Simulation summary

At the r2SCAN+rVV10 level, ScVSi (space group Pmmn) shows a unit cell volume (6 atoms) of 98.58 Å³.